{"formula": "EuKO3Pd", "sg": "C2/m", "case": "(001) surface plane, outermost layer K, subsurface O", "xc": "r²SCAN", "K surface-atom displacement along the outward normal, referenced to the slab center [Å]": -0.20}
{"formula": "Gd3OSc", "sg": "Pm-3m", "case": "(110) surface plane, outermost layer half a plane of Gd, subsurface GdScO", "xc": "r²SCAN", "Gd surface-atom displacement along the outward normal, referenced to the slab center [Å]": -0.11}
{"formula": "CuSb3Zr2", "sg": "P-4m2", "case": "(001) surface plane, outermost layer Sb, subsurface Zr", "xc": "r²SCAN", "Sb surface-atom displacement along the outward normal, referenced to the slab center [Å]": -0.11}
{"formula": "CrInO4", "sg": "Cmcm", "case": "(001) surface plane, outermost layer half a plane of In, subsurface O", "xc": "r2SCAN+U", "In surface-atom displacement along the outward normal, referenced to the slab center [Å]": 0.22}